Computed values

compound; symmetry; theory; magnetic moment [μB per atom]
PbO (lead monoxide); #160; HSE06+D3; 0.0
Ti5Al2C4; R-3m; r²SCAN; 0.0
TlBrO3; R3m; rev-vdW-DF2; 0.0
YBi2S4Br; #12; r2SCAN+rVV10; 0.0
ThBeAlH; #156; r²SCAN; 0.0
CsAgTiF7; #63; r2SCAN+U; 0.0
ScOsGe; #189; r²SCAN; 0.0
ScW4Al8; #139; r²SCAN; 0.0
K2NiIrO6; #12; r2SCAN+U; 0.0
Hg3(BO3)2; R-3c; r2SCAN+rVV10; 0.0
TlInTe; #166; r2SCAN+rVV10; 0.0
Sc2TaAlC2; #194; GGA-PBEsol; 0.0
Ba2LaIrO6; #12; HSE06; 0.0
Ti5Cu4As4; #87; r²SCAN; 0.0
ZrTa4H5; Cccm; r²SCAN; 0.0
wurtzite manganese mononitride; -; r²SCAN; 1.1